At the r²SCAN+rVV10 level, P$\bar{3}$m1 CaCd$_2$As$_2$(0001) covered by Pnma Ir$_2$Si(001) shows a shortest interfacial contact distance of 2.59 Å and a dipole-induced potential shift at the interface of 1.02 eV.
According to r²SCAN+rVV10, Pm-3m HfRu(111) on R-3c FeBO3(0001) has a shortest interfacial contact distance of 2.16 Å and a dipole-induced potential shift at the interface of -2.08 eV.
According to r²SCAN+rVV10, Cm B$_4$C(010) covered by P$\bar{3}$m1 Ta$_2$C(10$\bar{1}$0) has a shortest interfacial contact distance of 2.15 Å and a dipole-induced potential shift at the interface of -0.47 eV.
At the r²SCAN+rVV10 level, Ima2 Ca$_2$Ga$_2$O$_5$(010) covered by Fm$\bar{3}$m CoSi$_2$(110) shows a shortest interfacial contact distance of 1.73 Å and a dipole-induced potential shift at the interface of 0.94 eV.
At the r²SCAN+rVV10 level, C2/m HgCdO$_2$(100) covered by Fm$\bar{3}$m LaBi(100) shows a shortest interfacial contact distance of 2.15 Å and a dipole-induced potential shift at the interface of -1.02 eV.
According to r²SCAN+rVV10, I4/mmm Sr$_2$ZnN$_2$(001) covered by I4/mcm Zr$_2$Ni(110), fit 3 has a shortest interfacial contact distance of 1.78 Å and a dipole-induced potential shift at the interface of 2.83 eV.
At the r²SCAN+rVV10 level, Fm$\bar{3}$m CaF$_2$(110) covered by Pm$\bar{3}$m NbIr$_3$(110) shows a shortest interfacial contact distance of 2.11 Å and a dipole-induced potential shift at the interface of 1.64 eV.
According to r²SCAN+rVV10, P4mm PbTiO$_3$(100) covered by I$\bar{4}$3d Y$_2$C$_3$(110) has a shortest interfacial contact distance of 2.03 Å and a dipole-induced potential shift at the interface of -0.41 eV.